formula  symmetry  case  method  remark  result
Zr5Ga  Cmmm  -  r2SCAN meta-GGA  -  principal EFG component V_zz at the Ga site 2.35 ×10²¹ V/m²; η_Q(Ga) 0.15; absolute value of the nuclear quadrupole coupling constant of gallium 9.71 MHz; highest ν_NQR(Ga) 4.87 MHz
Ba2ErBiO6  C2/m  Ir on Bi's site  r2SCAN, against HSE06's band edges  4f levels left out  E_C − E_D 1.44 eV; acceptor ionization energy ΔE_A from the valence band edge 2.85 eV; depth of the defect's deepest level from the nearer band edge 1.44 eV
Na4BaCl6  Cmcm  -  r2SCAN+rVV10  -  average second-order on-site IFC of Na atoms 38 N/m; average second-order on-site IFC of Ba atoms 83 N/m; average second-order on-site IFC of Cl atoms 47 N/m
BaY2Ag3  P4/mmm  -  PET-OMat-S (machine-learned potential)  -  minimum optical phonon frequency ω_min at the Γ point (imaginary modes negative) 44.41 cm^-1